DFT results

DFT (r2SCAN) run on LiBiPt₂O₄ (space group No. 129) finished: electron mass (in the ab plane) = 0.35 m_e, electron mass (along c) = 0.43 m_e
hybrid DFT (HSE06) run on monoclinic InSe (space group C2/m), Cl on Se's site finished: transition level below conduction band (+1/0) = 0.01 eV
AM05 run on Fe₃Co₄Sn (space group No. 123) (remark: doubtful: it includes the strain energy of another functional's geometry) finished: formation energy = 0.01 eV per atom
DFT (r2SCAN) run on YGeF₇ (space group No. 14), at 300 K finished: lattice thermal conductivity = 3.2 W/(m K), isotopically pure lattice thermal conductivity = 3.2 W/(m K), lattice thermal conductivity in 100 nm grains = 2.4 W/(m K), lattice thermal diffusivity = 1.2 mm²/s, isochoric heat capacity = 2.58 MJ/(m³ K), heat capacity weighted anharmonic linewidth percent of frequency = 2.2
DFT (PBEsol) run on Cd₆SeTe₅ (space group No. 115) (remark: doubtful) finished: static dielectric constant = 12.1
r2SCAN+rVV10 run on C14H18O10S2 (space group P-1) finished: bulk over shear modulus = 1.77, longitudinal sound speed = 3.88 km/s, transverse sound speed = 2.20 km/s, mean sound speed = 2.45 km/s, Debye temperature = 341 K, minimum lattice thermal conductivity = 1.0 W/(m K)
DFT (r2SCAN) run on Cu₄Zn₅ (space group No. 139) finished: formation energy = -0.07 eV per atom
r2SCAN+rVV10 run on Rb₂ZrSeS₂ (space group No. 63) finished: energy above hull = 0.0 meV/atom, cohesive energy = 4.46 eV/atom, density = 3.59 g/cm³
DFT (r2SCAN) run on Nb₁₄RhPd (space group No. 65) finished: mean Bader basin volume (Nb) = 17.1 Å³, mean Bader basin volume (Rh) = 20.4 Å³, mean Bader basin volume (Pd) = 19.8 Å³
r2SCAN with spin–orbit coupling run on LiDyGe (space group No. 189) (remark: The undoped crystal's own electrons and holes change the coefficient by 10 μV/K or more up to 10²⁰ per cm³ at 300 K, up to 10²⁰ at 600 K and up to 10²¹ at 900 K, and the second set's often at heavier doping and lower temperature too. Those values, of which some even have their sign reversed, hang on the overlap, and on giving electrons and holes the same relaxation time. r2SCAN can close a real gap. In the DFT code and without spin-orbit coupling, HSE06 gives these bands no gap) finished: undoped Seebeck coefficient (300 K) = -41 μV/K, undoped Seebeck coefficient (600 K) = -35 μV/K, undoped Seebeck coefficient (900 K) = -27 μV/K
r2SCAN with HSE06 band edges run on zircon-type scandium arsenate, H in an interstitial position (Hᵢ) (remark: further charges may be stable) finished: transition level above valence band (+1/-1) = 4.34 eV, transition level below conduction band (+1/-1) = 1.66 eV
DFT (r2SCAN) run on Fe₂Pt₈Cu (space group No. 12) finished: field gradient Vzz (Fe) = -1.20 ×10²¹ V/m², field gradient's asymmetry (Fe) = 0.18, field gradient Vzz (Cu) = 0.42 ×10²¹ V/m², field gradient's asymmetry (Cu) = 0.58, quadrupole coupling size (Cu) = 2.24 MHz, highest NQR line (Cu) = 1.18 MHz
DFT (PBEsol) run on Lu₄FeCd₃ (space group No. 123) (remark: without LO-TO splitting) finished: highest zone-center phonon frequency = 189 cm⁻¹
DFT (PBEsol) run on HfZrO4 (space group P-4m2), at 5 GPa finished: volume = 10.7 Å³ per atom
DFT (PBEsol) run on Mn₂GeSi (space group No. 4) finished: formation energy = -0.31 eV per atom
DFT (r2SCAN) run on Zn₂In₂O₅ (space group No. 160) (remark: signs depend on the cell's orientation) finished: piezoelectric strain coefficient (d15) = -0.3 pC/N, piezoelectric strain coefficient (d22) = -1.7 pC/N, piezoelectric strain coefficient (d31) = -0.3 pC/N, piezoelectric strain coefficient (d33) = 0.9 pC/N